PBEsol+D3 predicts that hexagonal InGaO3 (P63/mmc) (at 6 GPa) has a calculated band gap of 1.7 eV. In the lab, InGaO3 (β-Ga2O3 type, C2/m) at ambient pressure shows a band gap of 3.3 eV (approximate).

PET-MAD-S 1.6 (machine-learned potential) predicts that NbTiMo2 (Fm-3m) has a lowest q = 0 optical phonon frequency ν_opt (minus sign if imaginary) of 151.6 1/cm.